{"formula": "RaSrPdO2F2", "sg": "I4mm", "xc": "DFT (r2SCAN)", "daylight through a 10 nm film [%]": 86, "width of hyperbolic range [eV]": 0.44, "mean interband ε2 from 800 to 2500 nm": 1.2}
{"formula": "Sr3Al2Sn2", "sg": "Immm", "xc": "DFT (r2SCAN)", "daylight through a 10 nm film [%]": 25, "width of hyperbolic range [eV]": 0.44, "mean interband ε2 from 800 to 2500 nm": 7.5}
{"formula": "Ca5Bi3O12", "sg": "P-62m, no. 189", "xc": "DFT (r2SCAN)", "daylight through a 10 nm film [%]": 96, "width of hyperbolic range [eV]": 0.27, "mean interband ε2 from 800 to 2500 nm": 0.12}
{"formula": "CuZnS2", "sg": "R3m, no. 160", "xc": "DFT (r2SCAN)", "daylight through a 10 nm film [%]": 93, "width of hyperbolic range [eV]": 0.00, "mean interband ε2 from 800 to 2500 nm": 9.5}
{"formula": "Zr4ON3", "sg": "Cmmm, no. 65", "xc": "DFT (r2SCAN)", "daylight through a 10 nm film [%]": 37, "width of hyperbolic range [eV]": 0.00, "mean interband ε2 from 800 to 2500 nm": 43}
{"formula": "Ti5N3H2", "sg": "R-3m, no. 166", "xc": "DFT (r2SCAN)", "daylight through a 10 nm film [%]": 20, "width of hyperbolic range [eV]": 0.00, "mean interband ε2 from 800 to 2500 nm": 43}
{"formula": "SrAgBi2", "sg": "P4/nmm, no. 129", "xc": "r2SCAN+rVV10", "daylight through a 10 nm film [%]": 69, "width of hyperbolic range [eV]": 0.00, "mean interband ε2 from 800 to 2500 nm": 31}
{"formula": "Cs3AgSn2Cl9", "sg": "P-3m1, no. 164", "xc": "r2SCAN+rVV10", "daylight through a 10 nm film [%]": 84, "width of hyperbolic range [eV]": 0.21, "mean interband ε2 from 800 to 2500 nm": 1.2}
{"formula": "Hf3SbS8", "sg": "R-3m, no. 166", "xc": "r2SCAN+rVV10", "daylight through a 10 nm film [%]": 53, "width of hyperbolic range [eV]": 0.39, "mean interband ε2 from 800 to 2500 nm": 0.52}
{"formula": "MgZr2N3", "sg": "Pnma", "xc": "DFT (r2SCAN)", "daylight through a 10 nm film [%]": 84, "width of hyperbolic range [eV]": 0.00, "mean interband ε2 from 800 to 2500 nm": 7.9}
{"formula": "Ca8RhAg2", "sg": "C2/m", "xc": "DFT (r2SCAN)", "daylight through a 10 nm film [%]": 53, "width of hyperbolic range [eV]": 0.00, "mean interband ε2 from 800 to 2500 nm": 29}
{"formula": "Ba4PtAu2", "sg": "C2/m, no. 12", "xc": "DFT (r2SCAN)", "daylight through a 10 nm film [%]": 64, "width of hyperbolic range [eV]": 0.00, "mean interband ε2 from 800 to 2500 nm": 23}
{"formula": "Ba2SrAg6", "sg": "P6/mmm", "xc": "DFT (r2SCAN)", "daylight through a 10 nm film [%]": 40, "width of hyperbolic range [eV]": 0.00, "mean interband ε2 from 800 to 2500 nm": 21}
{"formula": "CuZn2GeSe4", "sg": "I-42m", "xc": "DFT (r2SCAN)", "daylight through a 10 nm film [%]": 66, "width of hyperbolic range [eV]": 0.27, "mean interband ε2 from 800 to 2500 nm": 2.5}
{"formula": "CaAg3", "sg": "Pmmn, no. 59", "xc": "DFT (r2SCAN)", "daylight through a 10 nm film [%]": 49, "width of hyperbolic range [eV]": 0.00, "mean interband ε2 from 800 to 2500 nm": 33}
{"formula": "Ca2Ag2In", "sg": "Immm", "xc": "DFT (r2SCAN)", "daylight through a 10 nm film [%]": 42, "width of hyperbolic range [eV]": 0.00, "mean interband ε2 from 800 to 2500 nm": 46}
{"formula": "Ca2Au3Sb", "sg": "Pmm2, no. 25", "xc": "DFT (r2SCAN)", "daylight through a 10 nm film [%]": 37, "width of hyperbolic range [eV]": 0.00, "mean interband ε2 from 800 to 2500 nm": 11}
{"formula": "Ca3Mg2Ag4", "sg": "C2/m, no. 12", "xc": "DFT (r2SCAN)", "daylight through a 10 nm film [%]": 45, "width of hyperbolic range [eV]": 0.00, "mean interband ε2 from 800 to 2500 nm": 30}
{"formula": "BaAg3Au2", "sg": "P6/mmm, no. 191", "xc": "DFT (r2SCAN)", "daylight through a 10 nm film [%]": 45, "width of hyperbolic range [eV]": 0.00, "mean interband ε2 from 800 to 2500 nm": 19}
{"formula": "Sr2AlO4", "sg": "I4/mmm, no. 139", "xc": "DFT (r2SCAN)", "daylight through a 10 nm film [%]": 89, "width of hyperbolic range [eV]": 0.07, "mean interband ε2 from 800 to 2500 nm": 3.9}
{"formula": "Sr3Ag2Zn2", "sg": "C2/m, no. 12", "xc": "DFT (r2SCAN)", "daylight through a 10 nm film [%]": 43, "width of hyperbolic range [eV]": 0.00, "mean interband ε2 from 800 to 2500 nm": 35}